First-principles data

r2SCAN meta-GGA run on Ag3Au4Al (space group P4/mmm) finished: σ_abs/V for a small spherical nanoparticle in water at λ = 400–700 nm = 25 μm²/μm³, σ_abs/V for a small spherical nanoparticle in water at λ = 700–1350 nm = 2.2 μm²/μm³
r2SCAN meta-GGA run on Cu3Te2 (space group P21/m) finished: σ_abs/V for a small spherical nanoparticle in water at λ = 400–700 nm = 9.6 μm²/μm³, σ_abs/V for a small spherical nanoparticle in water at λ = 700–1350 nm = 14 μm²/μm³
r2SCAN meta-GGA run on Zr3PdN (space group Cmcm) finished: σ_abs/V for a small spherical nanoparticle in water at λ = 400–700 nm = 20 μm²/μm³, σ_abs/V for a small spherical nanoparticle in water at λ = 700–1350 nm = 4.9 μm²/μm³
r2SCAN+rVV10 run on SrZrBi2 (space group R-3m) finished: σ_abs/V for a small spherical nanoparticle in water at λ = 400–700 nm = 14 μm²/μm³, σ_abs/V for a small spherical nanoparticle in water at λ = 700–1350 nm = 6.7 μm²/μm³
r2SCAN meta-GGA run on Y2RuAl4Ge2 (space group I4/mmm) finished: σ_abs/V for a small spherical nanoparticle in water at λ = 400–700 nm = 14 μm²/μm³, σ_abs/V for a small spherical nanoparticle in water at λ = 700–1350 nm = 6.3 μm²/μm³
r2SCAN meta-GGA run on La4Pt3Ag (space group Pmm2) finished: σ_abs/V for a small spherical nanoparticle in water at λ = 400–700 nm = 19 μm²/μm³, σ_abs/V for a small spherical nanoparticle in water at λ = 700–1350 nm = 9.0 μm²/μm³
r2SCAN meta-GGA run on MgAg2 (space group Cmcm) finished: σ_abs/V for a small spherical nanoparticle in water at λ = 400–700 nm = 27 μm²/μm³, σ_abs/V for a small spherical nanoparticle in water at λ = 700–1350 nm = 1.2 μm²/μm³
r2SCAN meta-GGA run on Zr3Ir2PdAl3 (space group P-62m) finished: σ_abs/V for a small spherical nanoparticle in water at λ = 400–700 nm = 13 μm²/μm³, σ_abs/V for a small spherical nanoparticle in water at λ = 700–1350 nm = 4.3 μm²/μm³